{"formula": "MgZn2Te3", "sg": "Cc", "xc": "r²SCAN", "average static dielectric constant": 9.2, "average polar optical phonon (POP) energy [meV]": 28, "mean phonon frequency [meV]": 17}
{"formula": "Hf2TiO6", "sg": "P42/mnm", "xc": "r²SCAN", "average static dielectric constant": 43.2, "average polar optical phonon (POP) energy [meV]": 85, "mean phonon frequency [meV]": 45}
{"formula": "CuGa₃As₂Te₂", "sg": "P-4m2", "xc": "r²SCAN", "average static dielectric constant": 14.0, "average polar optical phonon (POP) energy [meV]": 30, "mean phonon frequency [meV]": 20}
{"formula": "Zn8Se7S", "sg": "F-43m", "xc": "r²SCAN", "average static dielectric constant": 9.4, "average polar optical phonon (POP) energy [meV]": 32, "mean phonon frequency [meV]": 20}